Computed values

- orthorhombic GaSe2Y3 (Immm, #71), pressure: 1.5 GPa: r2SCAN meta-GGA lattice constant a 3.985 Å, lattice constant b 5.782 Å, lattice constant c 12.58 Å, density 5.664 g/cm³, mean distance to the nearest neighbour 2.880 Å, shortest distance from Se to its first shell of neighbours 2.892 Å
- monoclinic HO5PV (C2/c, #15): r2SCAN+U net magnetic moment 0.12 μB/atom